Q: What does r2SCAN with HSE06 band edges give for Li at the Hg position in BeHgSe$_{2}$ (Pna2$_{1}$) (in the growth limit that most favours this defect) (remark: further charges may be stable)?
A: The formation energy for E$_{F}$ in the middle of the band gap is -0.11 eV.

Task: estimate the r2SCAN with HSE06 band edges result for a native O interstitial in BaGe$_{2}$O$_{5}$ (Cmce) (in the growth limit that most favours this defect) (remark: further charges may be stable).
Answer: formation energy for E$_{F}$ in the middle of the band gap 3.38 eV

Q: What does r2SCAN with HSE06 band edges give for a Ba-on-Sr antisite defect in SrBaO$_{2}$ (R$\bar{3}$m) (in the growth limit that most favours this defect)?
A: The formation energy for E$_{F}$ in the middle of the band gap is 0.25 eV.

Task: estimate the r2SCAN+rVV10 with HSE06 band edges result for Li at the Zn position in ZnMg$_{3}$Se$_{4}$ (P$\bar{4}$3m) (in the growth limit that most favours this defect) (remark: further charges may be stable).
Answer: formation energy for E$_{F}$ in the middle of the band gap 0.18 eV

Task: estimate the r2SCAN with HSE06 band edges result for N at the Se position in ternary skutterudite Rh$_{2}$Ge$_{3}$Se$_{3}$ (Wyckoff position 18f (0.05, 0.6, 0.6), at the chemical potential limit most favorable to the defect).
Answer: formation energy for E$_{F}$ in the middle of the band gap 2.95 eV

Task: estimate the r2SCAN with HSE06 band edges result for Sr at the Ag position in CdAg$_{2}$GeS$_{4}$ (Pmn2$_{1}$) (in the growth limit that most favours this defect) (remark: further charges may be stable).
Answer: formation energy for E$_{F}$ in the middle of the band gap 1.13 eV

Q: What does r2SCAN+rVV10 with HSE06 band edges give for an interstitial H atom in In$_{2}$AsP (P$\bar{4}$m2) (in the growth limit that most favours this defect)?
A: The formation energy for E$_{F}$ in the middle of the band gap is 1.36 eV.

Task: estimate the r2SCAN+rVV10 with HSE06 band edges result for O at the S position in α-La$_{2}$S$_{3}$ (4c site (0.01, 0.25, 0.39), most favorable growth conditions for this defect).
Answer: formation energy for E$_{F}$ in the middle of the band gap 1.36 eV

Task: estimate the r2SCAN with HSE06 band edges result for Si at the Ga position in GaMg$_{2}$PN$_{4}$ (Pmn2$_{1}$) (in the growth limit that most favours this defect).
Answer: formation energy for E$_{F}$ in the middle of the band gap 0.70 eV

Q: What does r2SCAN with HSE06 band edges give for a native F interstitial in theta-AlF$_{3}$ (in the growth limit that most favours this defect)?
A: The formation energy for E$_{F}$ in the middle of the band gap is 1.17 eV.

Task: estimate the r2SCAN+rVV10 with HSE06 band edges result for an interstitial H atom in beta-HgS (in the growth limit that most favours this defect).
Answer: formation energy for E$_{F}$ in the middle of the band gap 0.36 eV

Q: What does r2SCAN with HSE06 band edges give for Al at the Si position in Ca$_{4}$Si$_{2}$O$_{7}$F$_{2}$ (P2$_{1}$/c) (crystallographic site 4e at (0.23, 0.19, 0.63), synthesis conditions most favoring the defect)?
A: The formation energy for E$_{F}$ in the middle of the band gap is 0.15 eV.

Task: estimate the r2SCAN with HSE06 band edges result for Al on Zr's site in Sr6ZrO8 (Fm-3m) (in the growth that favours it most) (remark: further charges may be stable).
Answer: formation energy for E$_{F}$ in the middle of the band gap 1.49 eV

Task: estimate the r2SCAN with HSE06 band edges result for Sm at the Bi position in BiAgSCl$_{2}$ (Cmcm) (in the growth limit that most favours this defect).
Answer: formation energy for E$_{F}$ in the middle of the band gap 0.48 eV

Q: What does r2SCAN+rVV10 with HSE06 band edges give for the Bi vacancy in BiPS$_{4}$ (Ibca) (crystallographic site 8e at (0, 0.25, 0.36), synthesis conditions most favoring the defect) (remark: further charges may be stable)?
A: The formation energy for E$_{F}$ in the middle of the band gap is 1.25 eV.

Task: estimate the r2SCAN+rVV10 with HSE06 band edges result for the Se vacancy in LaSrAsSe (R3m) (in the growth limit that most favours this defect) (remark: further charges may be stable).
Answer: formation energy for E$_{F}$ in the middle of the band gap -0.31 eV

Q: What does r2SCAN with HSE06 band edges give for the N vacancy in VCa$_{3}$N$_{3}$ (Cmcm) (8g position, fractional coordinates 0.19, 0.62, 0.25, growth environment where the defect forms most readily)?
A: The formation energy for E$_{F}$ in the middle of the band gap is 0.93 eV.

Task: estimate the r2SCAN+rVV10 with HSE06 band edges result for Tl vacancy in Rb3Tl2I5 (C2/m) (in the growth that favours it most) (remark: further charges may be stable).
Answer: formation energy for E$_{F}$ in the middle of the band gap 0.47 eV

Q: What does r2SCAN+rVV10 with HSE06 band edges give for N at the S position in HfS$_{3}$ (P2$_{1}$/m) (crystallographic site 2e at (0.62, 0.25, 0.83), synthesis conditions most favoring the defect)?
A: The formation energy for E$_{F}$ in the middle of the band gap is 2.60 eV.

Q: What does r2SCAN with HSE06 band edges give for an interstitial H atom in Al$_{2}$Ca$_{2}$O$_{5}$ (Fmmm) (in the growth limit that most favours this defect)?
A: The formation energy for E$_{F}$ in the middle of the band gap is 1.52 eV.

Task: estimate the r2SCAN with HSE06 band edges result for C at the Ga position in Ga$_{2}$Ru (Fddd) (in the growth limit that most favours this defect) (remark: further charges may be stable).
Answer: formation energy for E$_{F}$ in the middle of the band gap 3.47 eV

Q: What does r2SCAN with HSE06 band edges give for a Cu-on-K antisite defect in ZrCuKSe$_{3}$ (Cmcm) (in the growth limit that most favours this defect)?
A: The formation energy for E$_{F}$ in the middle of the band gap is 0.51 eV.

Task: estimate the r2SCAN with HSE06 band edges result for O at the As position in CuPt-ordered AlGaAs$_{2}$ (R3m) (Wyckoff site 3a, (x, y, z) = (0, 0, 0.12), atomic chemical potentials minimizing the defect formation energy) (remark: further charges may be stable).
Answer: formation energy for E$_{F}$ in the middle of the band gap 2.66 eV

Task: estimate the r2SCAN with HSE06 band edges result for a native N interstitial in Al$_{7}$InN$_{8}$ (Cm) (chemical potentials set by the host's decomposition products).
Answer: formation energy for E$_{F}$ in the middle of the band gap 4.11 eV